Y2Cu2O5 [Pna21] by r2SCAN+U+rVV10 -> unit-cell volume 466.9 Å³, number of formula units Z 4
HfSi2O6 [P42/mnm] by r2SCAN -> unit-cell volume 167.6 Å³, number of formula units Z 2
Ga6Sb5N [P31m] by PBEsol -> unit-cell volume (12 atoms) 296.2 Å³
Rb2NaMnH6 [P-3m1] by HSEsol -> unit-cell volume 170.7 Å³, number of formula units Z 1